First-principles data

DFT-r2SCAN run on Ti4Ru [R-3m] finished: bulk modulus B = 148 GPa
r2SCAN with HSE06 band edges run on InGa7N8 [Cm], substitutional vanadium on the Ga site, on the 4b lattice site at 0.25, 0.25, 0.5 (remark: further charges may be stable) finished: (2+/+) CTL above the VBM = 1.31 eV, (2+/+) CTL below the CBM = 1.38 eV, (+/0) CTL above the VBM = 2.11 eV, (+/0) CTL below the CBM = 0.58 eV
DFT-r2SCAN run on Sr2Sb2O5 [Pnma], at a temperature of 600 K finished: κ_lat (a axis) = 0.87 W/m·K, κ_lat (b axis) = 2.1 W/m·K, c-axis lattice thermal conductivity = 1.9 W/m·K
DFT-HSE06 run on MgB2S4O16 [C2/c], (001) surface, O termination above SO, from the bulk band edges finished: E_vac − E_VBM = 10.63 eV